Calculated properties

compound & space group & functional & result \\
\hline
cubic Na$_{8}$GeAs$_{4}$ & No. 227 & r2SCAN meta-GGA & E$_{hull}$ 0.0 meV atom⁻¹; atomisation energy per atom 2.39 eV/atom; calculated density 2.85 g/cm³ \\
monoclinic AgCu$_{4}$(AsO$_{4}$)$_{3}$ & No. 15 & r2SCAN meta-GGA & E$_{hull}$ 0.0 meV atom⁻¹; atomisation energy per atom 4.09 eV/atom; calculated density 5.33 g/cm³ \\
monoclinic ordered In$_{0.5}$Ga$_{0.5}$S & No. 15 & r2SCAN+rVV10 & E$_{hull}$ 78 meV atom⁻¹; atomisation energy per atom 3.62 eV/atom; calculated density 4.35 g/cm³ \\
orthorhombic Ag$_{7}$S$_{2}$ClF$_{2}$ & No. 44 & r2SCAN meta-GGA & E$_{hull}$ 36 meV atom⁻¹; atomisation energy per atom 2.96 eV/atom; calculated density 6.85 g/cm³ \\
rhombohedral uranium plutonium oxide (UPuO$_{4}$) & No. 166 & r2SCAN+U & E$_{hull}$ 6 meV atom⁻¹; calculated density 11.22 g/cm³ \\
TlPaCl6 & R-3 & r2SCAN+rVV10 & E$_{hull}$ 0.0 meV atom⁻¹; atomisation energy per atom 4.09 eV/atom; calculated density 4.25 g/cm³; formation energy E$_{f}$ calculated with spin–orbit coupling (SOC) -1.945 eV/atom \\
monoclinic potassium plutonium oxide (K$_{2}$Pu$_{2}$O$_{7}$) & No. 15 & r2SCAN meta-GGA & E$_{hull}$ 40 meV atom⁻¹; atomisation energy per atom 5.15 eV/atom; calculated density 6.22 g/cm³; formation energy E$_{f}$ calculated with spin–orbit coupling (SOC) -2.682 eV/atom \\
triclinic sodium chromium fluoride (NaCrF$_{6}$) & No. 2 & r2SCAN+U & E$_{hull}$ 0.0 meV atom⁻¹; calculated density 2.88 g/cm³ \\
orthorhombic Na$_{3}$IO$_{4}$ & No. 31 & r2SCAN meta-GGA & E$_{hull}$ 54 meV atom⁻¹; atomisation energy per atom 3.28 eV/atom; calculated density 3.99 g/cm³; formation energy E$_{f}$ calculated with spin–orbit coupling (SOC) -1.295 eV/atom \\
K6WP4 & P63mc & r2SCAN+rVV10 & E$_{hull}$ 0.0 meV atom⁻¹; atomisation energy per atom 3.11 eV/atom; calculated density 2.64 g/cm³; formation energy E$_{f}$ calculated with spin–orbit coupling (SOC) -0.549 eV/atom \\
monoclinic barium cerium thorium phosphide (Ba$_{2}$CeThP$_{4}$) & No. 10 & r2SCAN+rVV10 & E$_{hull}$ 20 meV atom⁻¹; atomisation energy per atom 5.18 eV/atom; calculated density 5.47 g/cm³; formation energy E$_{f}$ calculated with spin–orbit coupling (SOC) -1.520 eV/atom \\
monoclinic C$_{14}$H$_{12}$CoF$_{2}$O$_{6}$ & No. 14 & r2SCAN+rVV10 & E$_{hull}$ 206 meV atom⁻¹; atomisation energy per atom 5.11 eV/atom; calculated density 1.83 g/cm³ \\